Q: What does r2SCAN meta-GGA give for La<sub>2</sub>IrZn<sub>3</sub> (Cm, monoclinic)?
A: The resistivity times mean free path along worst axis is 25.9 ×10⁻¹⁶ Ω m².

Q: What does r2SCAN with HSE06 band edges give for a largely disordered IrTi electrode on a-HfO<sub>2</sub>, with 2 O/nm² at the interface (remark: a learned potential made the glass; doubtful)?
A: The hole barrier is 3.761 eV.

Task: estimate the r2SCAN meta-GGA result for ZnBiAs (P4<sub>1</sub>2<sub>1</sub>2, tetragonal).
Answer: energy of formation -0.1 eV/atom

Task: estimate the HSE06+BSE result for C<sub>4</sub>Cl<sub>3</sub>CoO<sub>4</sub>Sn (R3, rhombohedral).
Answer: energy of the lowest bright exciton 3.373 eV

Task: estimate the r2SCAN meta-GGA result for Pd<sub>3</sub>PtAg<sub>4</sub> (Immm, orthorhombic).
Answer: mean Bader charge (Pd) -0.09 e, mean Bader charge (Pt) -0.32 e and mean Bader charge (Ag) 0.15 e

Task: estimate the HSE06 hybrid DFT result for Ca2PtP2 (C2/m).
Answer: calculated band gap with spin-orbit coupling 0.00 eV

Task: estimate the r2SCAN meta-GGA result for Sc2Rh5P2 (P4/mmm).
Answer: absorption of a small sphere in water (400 to 700 nm) 14 μm²/μm³ and absorption of a small sphere in water (700 to 1350 nm) 3.7 μm²/μm³

Task: estimate the HSE06 hybrid DFT result for Ba<sub>3</sub>NpN<sub>4</sub> (Pmn2<sub>1</sub>, orthorhombic).
Answer: calculated least direct gap 1.68 eV

Task: estimate the r2SCAN meta-GGA result for Ni<sub>3</sub>AuO (Pm-3m, cubic).
Answer: sizes of spin moments (with spin-orbit coupling, Ni) 0.72 μB

Q: What does DFT (PBEsol) give for PtAl7 (Fm-3m)?
A: The lowest optical phonon at the zone centre (negative if imaginary) is 77.52 cm⁻¹, the electron-phonon coupling constant λ is 0.504 and the electrons' mean free path at 300 K is 8.502 nm.

Q: What does r2SCAN+U+rVV10 give for KCaCrCl<sub>6</sub> (P-31c, trigonal)?
A: The hole mass (in the ab plane) is 9.6 m_e and the hole mass (along c) is 6.6 m_e.

Task: estimate the r2SCAN with spin–orbit coupling result for holes in ZnBeSe<sub>2</sub> (Pmn2<sub>1</sub>, orthorhombic).
Answer: Seebeck coefficient at 300 K (doping 1e+18 per cm³) 447 μV/K, Seebeck coefficient at 300 K (doping 1e+19 per cm³) 255 μV/K, Seebeck coefficient at 300 K (doping 1e+20 per cm³) 100 μV/K and Seebeck coefficient at 300 K (doping 1e+21 per cm³) 38 μV/K

Task: estimate the r2SCAN meta-GGA result for koutekite (Cu<sub>5</sub>As<sub>2</sub>).
Answer: states at the Fermi level 0.30 per eV per atom

Q: What does r2SCAN meta-GGA give for V3Co3Ga2 (Pn-3m)?
A: The bulk modulus is 193 GPa.

Q: What does an estimate of Ce³⁺'s light (r2SCAN+U ΔSCF and a learned potential's force constants) give for Sr<sub>2</sub>LaAlO<sub>5</sub> (C2, monoclinic)?
A: The estimated Stokes shift of Ce³⁺ is 0.36 eV and the estimated width of each of Ce³⁺'s two emission bands at 300 K is 246 meV.

Task: estimate the r2SCAN+rVV10 result for monoclinic C₉H₄BrNS₃ (C2/c, monoclinic).
Answer: calculated least direct gap 2.05 eV

Q: What does r2SCAN meta-GGA give for Ta2Zn3Al (P63/mmc)?
A: The field gradient Vzz (Ta) is -2.28 ×10²¹ V/m², the field gradient's asymmetry (Ta) is 0.00, the quadrupole coupling size (Ta) is 175 MHz, the highest NQR line (Ta) is 37.5 MHz, the field gradient Vzz (Zn) is 3.02 ×10²¹ V/m² and the field gradient's asymmetry (Zn) is 0.36.

Task: estimate the MACE-MPA-0 (machine-learned potential) result for Y<sub>3</sub>LuB<sub>4</sub> (Cm, monoclinic) (biaxial ε<sub>∥</sub> = -1.6%, (001) plane).
Answer: lowest optical phonon at the zone centre (negative if imaginary) 77.39 cm⁻¹

Task: estimate the r2SCAN+U result for Cs<sub>3</sub>NiF<sub>7</sub> (P4/mbm, tetragonal).
Answer: field gradient Vzz (Ni) -0.59 ×10²¹ V/m², field gradient's asymmetry (Ni) 0.35, quadrupole coupling size (Ni) 2.32 MHz and highest NQR line (Ni) 1.18 MHz

Task: estimate the r2SCAN meta-GGA result for Al<sub>2</sub>CuAgO<sub>4</sub> (P-6m2, hexagonal).
Answer: mean electron mass 0.78 m_e

Task: estimate the r2SCAN meta-GGA result for Sr<sub>3</sub>VN<sub>3</sub> (Cmcm, orthorhombic).
Answer: isochoric specific heat at 298 K 0.412 J/(g K)

Q: What does r2SCAN with HSE06 band edges give for a TaB/4H-SiC(000-1) Schottky contact (remark: this method failed its lab check)?
A: The electron barrier is 1.39 eV and the hole barrier is 1.75 eV.

Task: estimate the r2SCAN with HSE06 band edges result for B vacancy in KZn2(BO3)Cl2 (R32).
Answer: zero phonon line (hole capture at charge -2) 2.93 eV, relaxation energy (hole capture at charge -2) 1.70 eV, mean phonon energy (hole capture at charge -2) 19 meV, lower bound on the Huang Rhys factor (hole capture at charge -2) 88.4, classical barrier to nonradiative capture (hole capture at charge -2) 0.22 eV and emission peak if radiative (hole capture at charge -2) 1.23 eV

Task: estimate the r2SCAN meta-GGA result for Ge<sub>3</sub>AsP<sub>2</sub> (C2/m, monoclinic).
Answer: r2SCAN gap without the coupling 0.75 eV